Computed values

SmSbS in P4/nmm, (001) surface | r2SCAN | surface energy 0.60 J/m²
CaCoIrGe2 in I-4m2, 193Ir Mössbauer spectrum | r2SCAN | isomer shift against Ir metal (Ir) -0.12 mm/s
Ba₂CdB₂O₆, (100)-oriented slab, t ≈ 8 Å, outermost Ba atoms replaced with Pb | PBEsol | ionization energy 5.52 eV
Cd₃HgZn₂Te₃Se₃ in Cm | optPBE-vdW (remark: doubtful: the gap is so narrow that the bands may be crossed or inverted) | computed band gap 0.09 eV
aluminum vanadate in P2/c | r2SCAN+U | magnetic moment 0.00 μB per atom
V₂RhGe in P2₁/m | r2SCAN | mean Bader basin volume (V) 10.7 Å³ | mean Bader basin volume (Rh) 17.7 Å³ | mean Bader basin volume (Ge) 15.6 Å³
RbAg₂PS₄ in I4̄2m | r2SCAN+rVV10 shifted to the HSE06 gap | refractive index at long wavelengths 2.31 | electronic permittivity 5.36 | refractive index at 589 nm 2.43 | birefringence at long wavelengths 0.137 | birefringence at 589 nm 0.152 | onset of direct absorption at 1 per μm 3.40 eV
Mg₂Cd₃ZnS₆ in P2/m, uniaxial strain ∥ [001]: -2% | PBEsol | volume 18.4 Å³ per atom
K₂AgCuF₆ in Fm3̄m | r2SCAN+U | highest NQR line (Cu) 0.096 MHz | field gradient Vzz (F) 13.4 ×10²¹ V/m² | field gradient's asymmetry (F) 0.00
TiGe2O6 in P-31m | rigid-ion Morse (force field) (remark: without LO-TO splitting) | highest zone-center phonon 893 cm⁻¹
NbRu₃ in P6₃/mmc, at the lattice parameters of WRu₃ | r2SCAN | computed band gap 0.00 eV; vs observed: unstrained NbRu3 (phase not stated): band gap = 0 eV (a metal, no gap)
Ce₂CuO₄ in I4/mmm | SevenNet-l3i5 (machine-learned potential) | elastic constant C44 18.54 GPa | Poisson's ratio (Hill average) 0.349 | longitudinal speed of sound in a polycrystal 5.031 km/s | transverse speed of sound in a polycrystal 2.424 km/s | elastic Debye temperature 341.1 K
Fe₄Ge in I4/m | r2SCAN + SOC | magnetic anisotropy constant 1.56 MJ/m³ | magnetic anisotropy energy 0.15 meV per magnetic atom | magnetic anisotropy field 2.0 T | magnetic hardness parameter 0.71 | bound on the energy product 776 kJ/m³ | spin magnetisation 1.97 T
AuAgF6 in R-3 | WC (remark: doubtful: it relaxed to a cell whose proportions differ from the given one's by over 8%) | lowest optical phonon at the zone centre (negative if imaginary) 89.63 cm⁻¹
CuHfO3 in P21 | r2SCAN | volume 11.1 Å³ per atom
33R-SiC in R3m, at 600 K | r2SCAN | lattice thermal conductivity within one 100 nm grain (a) 66 W/(m K) | lattice thermal conductivity within one 100 nm grain (b) 66 W/(m K) | lattice thermal conductivity within one 100 nm grain (c) 47 W/(m K)